First-principles data

At the PET-OMat-S (machine-learned potential) level, Ta2CoCu (space group I4/mmm) shows a unit-cell volume of 234.9 Å³ and a number of formula units Z of 4.